We ran r2SCAN+rVV10 on TlAsO$_{3}$ (#148) and found that its heat of formation is -1.29 eV per atom.
When Li$_{3}$V$_{2}$Sb$_{4}$ (#194) is calculated with DFT-r2SCAN, the heat of formation is -0.35 eV per atom.
We ran DFT-r2SCAN on CdZn3Te4 (P-43m) and found that its heat of formation is -0.56 eV per atom.
We ran DFT (LDA) on ordered PbSe$_{0.5}$Te$_{0.5}$ (#12) (remark: doubtful: it includes the strain energy of another functional's geometry) and found that its heat of formation is -0.43 eV per atom.
When GaSn$_{2}$ (#12) is calculated with DFT-r2SCAN, the heat of formation is 0.21 eV per atom.
We ran r2SCAN+rVV10 on NiAuO$_{2}$(NO$_{3}$) (#67) and found that its heat of formation is -0.41 eV per atom.
We ran DFT-r2SCAN on TbRhIn (#189) and found that its heat of formation is -0.85 eV per atom.
We ran DFT-r2SCAN on Pd$_{3}$Ga$_{2}$S$_{2}$ (#166) and found that its heat of formation is -0.41 eV per atom.
We ran DFT-HSE06 on Ti$_{2}$WAl$_{3}$ (#65) and found that its heat of formation is -0.31 eV per atom.
We ran r2SCAN+U on perovskite RbCuF$_{3}$ (#140) and found that its heat of formation is -2.41 eV per atom.
When BaCuO2 (Pnma) is calculated with r2SCAN+U, the heat of formation is -1.89 eV per atom.
We ran DFT-r2SCAN on Y$_{4}$Rh$_{3}$Ga (#25) and found that its heat of formation is -0.80 eV per atom.
When Cu2GaBSe3S (Pm) is calculated with PET-MAD-S 1.6 (machine-learned potential), the heat of formation is -0.39 eV per atom.
When MoTe2O7 (P21/c) is calculated with DFT-r2SCAN, the heat of formation is -1.47 eV per atom.
When Mg2Hf(CN2)N2 (P-3m1) is calculated with DFT-r2SCAN, the heat of formation is -1.20 eV per atom.
We ran DFT-r2SCAN on CrFeSb$_{4}$ (#10) and found that its heat of formation is 0.02 eV per atom.
We ran DFT-r2SCAN on Ti3Mo3B4 (Amm2) and found that its heat of formation is -0.71 eV per atom.
We ran DFT-r2SCAN on Sr$_{4}$CaMn$_{2}$O$_{6}$S$_{2}$ (#115) and found that its heat of formation is -2.58 eV per atom.
When Cs$_{3}$SbF$_{6}$ (#146) is calculated with DFT-r2SCAN, the heat of formation is -2.79 eV per atom.
When Pb$_{2}$PuI$_{6}$ (#12) is calculated with r2SCAN+rVV10, the heat of formation is -0.94 eV per atom.
We ran DFT-r2SCAN on CrZr$_{30}$TiO$_{15}$N$_{33}$ (#1) and found that its heat of formation is -2.29 eV per atom.
When LuAuSTe (#166) is calculated with r2SCAN+D3(BJ), the heat of formation is -1.17 eV per atom.
When chalcopyrite CuBSe$_{2}$ is calculated with r2SCAN+rVV10, the heat of formation is -0.19 eV per atom.
We ran DFT-r2SCAN on Hf$_{6}$FeGa$_{2}$ (#189) and found that its heat of formation is -0.32 eV per atom.